| Compound | Symmetry | Method | Result |
|---|---|---|---|
| ordered Sn$_{0.2}$Ge$_{0.1}$Si$_{0.7}$ | Imm2 | PBEsol | unit-cell volume (20 atoms) 456.2 Å³; volume per atom 22.81 Å³ |
| Ca$_3$MgO$_{16}$Te$_4$ | C2 | MACE-MPA-0 (machine-learned potential) | unit-cell volume (48 atoms) 629.7 Å³ |
| Pd(AsF6)Cl | P1 | r²SCAN+rVV10 | unit-cell volume 125.5 Å³; number of formula units Z 1 |
| Sr2PO3N | Pnma | r²SCAN | unit-cell volume 390.3 Å³; number of formula units Z 4 |
| Sc2TiB6 | R-3m | PBE | unit-cell volume (hexagonal axes, Z = 3) 257.2 Å³; volume per atom 9.527 Å³ |
| face-centered cubic Pt | - | r²SCAN+rVV10 | unit-cell volume (4 atoms) 60.88 Å³ |
| Ti3CAs | Cmcm | r²SCAN | unit-cell volume (Z = 4) 273.8 Å³ |
| MnNi5Cu6 | Immm | PBEsol | unit-cell volume 264.0 Å³; number of formula units Z 2; volume per atom 11.00 Å³ |
| Sc2Ti4Cu3N3 | C2/c | r²SCAN | unit-cell volume (Z = 4) 620.6 Å³ |
| Au$_5$Si$_3$ | Cmmm | r²SCAN | unit-cell volume (Z = 4) 601.0 Å³ |
| MoTe$_2$ | P2$_1$/m | PBE+D3(BJ) | unit-cell volume 291.0 Å³; number of formula units Z 4 |
| AgCuLi$_2$S$_2$ | P$\bar{6}$m2 | PET-OMAD-S (machine-learned potential) | unit-cell volume (Z = 1) 93.84 Å³ |
| HfO$_4$Si | F$\bar{4}$3m | PBE+U | unit-cell volume (Z = 4) 564.3 Å³; volume per atom 23.51 Å³ |
| EuO$_4$Pa | I4$_1$/amd | r²SCAN | unit-cell volume (Z = 4) 317.0 Å³ |
| BaO$_6$PbW | P312 | PET-OMat-S (machine-learned potential) | unit-cell volume 155.7 Å³; number of atoms in the cell 9 |
| half-Heusler BiNiY | F$\bar{4}$3m | r²SCAN | unit-cell volume 268.3 Å³; number of formula units Z 4; volume per atom 22.36 Å³ |